With r2SCAN meta-GGA, we obtain for CoSc$_{2}$Si$_{2}$ (C2/m) a vibrational entropy (50 K) of 4.5 J/(mol K), a vibrational entropy (100 K) of 26.0 J/(mol K), a vibrational entropy (200 K) of 78.0 J/(mol K), a vibrational entropy (298 K) of 119.0 J/(mol K), a vibrational entropy (600 K) of 200.5 J/(mol K) and a vibrational entropy (1000 K) of 263.0 J/(mol K).